Compound & Space group & Functional & Remark & Result \\
\hline
Ce3GaN & Pm-3m & HSE06 & doubtful & volume per atom 24.8 Å^3/atom \\
tetragonal CeOPTc & P4/nmm & HSE06 & - & calculated energy band gap 0.00 eV \\